Task: estimate the r²SCAN result for InGaSiF6 (space group P3m1).
Answer: hole Fröhlich coupling constant 12.8 and average ħω_LO 29 meV

Q: What does r²SCAN+rVV10 and r²SCAN give for MgGa2Te2Se2 (space group C2)?
A: The hole Fröhlich coupling constant is 0.722, the hole-polaron binding energy E_b is 21 meV, the hole polaron effective mass is 0.44 m0 and the average ħω_LO is 29 meV.

Q: What does r²SCAN+rVV10 and r²SCAN give for W3MoSe4S4 (space group P-6m2)?
A: The hole Fröhlich coupling constant is 0.016, the hole-polaron binding energy E_b is 0.59 meV and the hole polaron effective mass is 0.79 m0.

Q: What does r²SCAN give for Dy2O2Te (space group I4/mmm)?
A: The hole Fröhlich coupling constant is 2.07, the hole-polaron binding energy E_b is 69 meV, the hole polaron effective mass is 0.87 m0 and the average ħω_LO is 32 meV.

Q: What does r²SCAN+rVV10 and r²SCAN give for BaSr5Te6 (space group C2/m)?
A: The hole Fröhlich coupling constant is 1.74, the hole-polaron binding energy E_b is 35 meV, the hole polaron effective mass is 0.86 m0 and the average ħω_LO is 20 meV.

Task: estimate the r²SCAN+rVV10 and r²SCAN result for MgSb2Te4 (space group R-3m).
Answer: hole Fröhlich coupling constant 0.596, hole-polaron binding energy E_b 11 meV, hole polaron effective mass 0.41 m0 and average ħω_LO 18 meV

Task: estimate the r²SCAN+rVV10 and r²SCAN result for Ba3Sr2CaTe6 (space group C2/m).
Answer: hole Fröhlich coupling constant 1.68, hole-polaron binding energy E_b 34 meV, hole polaron effective mass 0.67 m0 and average ħω_LO 20 meV

Q: What does r²SCAN+rVV10 and r²SCAN give for MoS2 (space group P-6m2)?
A: The hole Fröhlich coupling constant is 0.011, the hole-polaron binding energy E_b is 0.56 meV, the hole polaron effective mass is 1.0 m0 and the average ħω_LO is 49 meV.

Q: What does r²SCAN give for zircon-type HoPO4?
A: The hole Fröhlich coupling constant is 5.50, the hole-polaron binding energy E_b is 408 meV and the average ħω_LO is 67 meV.

Q: What does r²SCAN+rVV10 and r²SCAN give for K3BS3 (space group P21/c)?
A: The hole Fröhlich coupling constant is 6.23 and the average ħω_LO is 25 meV.

Task: estimate the r²SCAN result for SrLa2F8 (space group Cm).
Answer: hole Fröhlich coupling constant 9.31 and average ħω_LO 48 meV

Task: estimate the r²SCAN result for Mg6SeS5 (space group C2/m).
Answer: hole Fröhlich coupling constant 2.47, hole-polaron binding energy E_b 122 meV and average ħω_LO 48 meV

Q: What does r²SCAN+rVV10 and r²SCAN give for Sr6TeSe3S2 (space group C2/m)?
A: The hole Fröhlich coupling constant is 2.10, the hole-polaron binding energy E_b is 59 meV, the hole polaron effective mass is 0.87 m0 and the average ħω_LO is 27 meV.

Task: estimate the r²SCAN+rVV10 and r²SCAN result for Ba2SiTe2Se2 (space group P21/m).
Answer: hole Fröhlich coupling constant 2.02, hole-polaron binding energy E_b 35 meV, hole polaron effective mass 0.95 m0 and average ħω_LO 17 meV